Simulation summary

| Crystal | Symmetry | Case | Functional | Remark | Result |
|---|---|---|---|---|---|
| Ca5Mg3 | Cmmm | - | r2SCAN | - | plasma frequency 3.29 eV; rms Fermi velocity 3.91 ×10⁵ m/s; resistivity times mean free path 19.6 ×10⁻¹⁶ Ω m²; lowest plasma frequency 3.08 eV; highest plasma frequency 3.45 eV; resistivity times mean free path along best axis 18.0 ×10⁻¹⁶ Ω m² |
| ScRhInAl4 | P4/mmm | - | r2SCAN | - | volume 17.8 Å³/atom |
| Sc3HfRh4 | R-3m | - | r2SCAN | - | mean Bader basin volume (Sc) 10.1 Å³; mean Bader basin volume (Hf) 13.2 Å³; mean Bader basin volume (Rh) 22.7 Å³ |
| La12Fe6Sn | Im-3 | - | r2SCAN | - | elastic constant (C11) 53.2 GPa; elastic constant (C12) 28.9 GPa; elastic constant (C44) 14.9 GPa |
| Li2LaFe4As4 | I4/mmm | double counting: fixed, bands: r2scan, kelvin: 600 | r2SCAN+DMFT at 600 K with a fixed double counting, paramagnetic | - | paramagnet's gap by DMFT 0.0 eV; paramagnet's largest lasting local moment along one axis by DMFT 1.30 μB; largest instantaneous local moment along one axis by DMFT 2.16 μB |
| NiPd3O6 | Pbam | start: r²SCAN+U | G0W0 from r2SCAN+U with spin-orbit coupling | - | splitting of the conduction edge between the spins by G0W0 from r2SCAN+U with spin-orbit coupling 0.00 eV |
| Y4.5Sc1.5WO12 | R-3 | substitutionally disordered alloy | r2SCAN | - | mixing energy 10.1 meV/atom; interaction parameter 0.170 eV per shared site; density 5.67 g/cm³; volume above Vegard's law 0.5 % |
| NaCd2ZnF8 | Cmmm | - | HSE06 | - | sizes of the largest moments within atomic spheres (Zn) 0.26 μB; sizes of the largest moments within atomic spheres (F) 0.16 μB |
| CsTmZnTe3 | Cmcm | interstitial H, in the growth that favours it most | r2SCAN+rVV10 with HSE06 band edges | further charges may be stable | formation energy with Fermi level at valence band top (charge +1) 1.19 eV; formation energy with Fermi level at valence band top (charge -1) 2.98 eV |
| AlRhF6 | R-3 | - | PET-MAD-S 1.6+D3(BJ) (machine-learned potential) | - | bulk modulus 57 GPa |
| Sr2Ca3LaTe6 | C2/m | - | r2SCAN+rVV10 | - | formation energy -1.92 eV/atom |
| TaAu3 | Fm-3m | - | r2SCAN | - | density 18.54 g/cm³; mean distance to the nearest neighbour 2.821 Å; lattice constant a 6.515 Å; mean distance from the Au site to its 8 nearest neighbours 2.821 Å |
| NiPd5 | R32 | - | r2SCAN+SOC | - | orbital moments (spins along c, Ni) 0.119 μB; orbital moments (spins along a, Ni) 0.084 μB |
| La2In3Sn3 | P4mm | - | r2SCAN | - | shear modulus 21 GPa; Young's modulus 56 GPa |
| Li2ZnSiO4 | Pmn21 | (010) face, outermost layer Li2O2, subsurface ZnSiO | r2SCAN | - | surface energy 0.59 J/m2 |
| Ba2Cu2USe5 | C2/m | - | r2SCAN+rVV10 | - | elastic constant (C44) 26.3 GPa; elastic constant (C55) 30.3 GPa; elastic constant (C66) 35.4 GPa; elastic constant (C15) -0.2 GPa; elastic constant (C25) 0.5 GPa; elastic constant (C35) -5.9 GPa |
| GdZnAlGe2 | P3m1 | - | r2SCAN+rVV10 | - | formation energy -0.51 eV/atom |
| CaNb2O4 | Pbcm | temperature: 600 K | r2SCAN | - | median free path (heat carriers) 26 nm; median speed (heat carriers) 4.4 km/s; median lifetime (heat carriers) 5.7 ps |
| bcc Mo(110) on a zircon-type HfSiO4(110) substrate | - | - | r2SCAN+rVV10 | - | shortest distance across 2.10 Å; interface dipole 0.126 eV |
| beta-CdC2O4 | - | temperature: 300 K | r2SCAN | - | lattice thermal conductivity (a) 2.8 W/(m K); lattice thermal conductivity (b) 2.2 W/(m K) |
| CaAuAlSi2 | I-4m2 | - | mBEEF | - | formation energy -0.44 eV/atom |
| Pd2AuZn6 | P-62m | - | r2SCAN | - | resistivity at 300 K 11.2 μΩ cm |
| HfZrO4 | P21 | fluorine incorporated on the oxygen sublattice, on the 2a site, fractional coordinates 0.43, 0.14, 0.37 | HSE06 | - | zero phonon line (hole capture at charge 0) 5.23 eV; relaxation energy (hole capture at charge 0) 0.88 eV; mean phonon energy (hole capture at charge 0) 69 meV; lower bound on the Huang Rhys factor (hole capture at charge 0) 12.8; classical barrier to nonradiative capture (hole capture at charge 0) 5.34 eV; emission peak if radiative (hole capture at charge 0) 4.35 eV |
| Li2BaCl4 | I-42d | - | r2SCAN+rVV10 | - | energy above hull 66 meV/atom; cohesive energy 3.98 eV/atom; density 2.78 g/cm³ |